First-principles data

| crystal | space group | system | functional | remark | lowest plasmon excitation energy (polarization-averaged or polarized along the best-conducting direction) [eV] |
|---|---|---|---|---|---|
| Sr2Pt2SiP | P-6m2 | wavelength: 633, thickness: 10 | r2SCAN, for the best-conducting or the mean polarisation | - | 13.70 |
| Zr2PbC MAX phase | - | - | r2SCAN, for the best-conducting or the mean polarisation | - | 15.76 |
| PdPS | P213 | - | r2SCAN, for the best-conducting or the mean polarisation | - | 20.84 |
| Dy2Sc3S6 | P-31c | - | r2SCAN, for the best-conducting or the mean polarisation | above a zero of ε1 at 1.84 eV that is too damped to count | 18.75 |